Al5N4P (I-4m2), neutral P vacancy (V_P), vs. pure elements, 50 atoms/cell | GGA-PBEsol | defect formation energy: -0.93 eV
TiCoP (Pnma), neutral P vacancy, P-rich | r²SCAN | defect formation energy: 5.02 eV
Mn3Co4Al (I4/mmm), neutral Mn-on-Co antisite, 32-atom cell, from the pure elements | mBEEF (remark: doubtful: it includes the strain energy of another functional's geometry) | defect formation energy: 1.47 eV
ScZrRh6 (P4/mmm), neutral Rh vacancy (V_Rh) (site 2 of 2), vs. pure elements, 32 atoms/cell | HSE (remark: doubtful: it includes the strain energy of another functional's geometry) | defect formation energy: 2.59 eV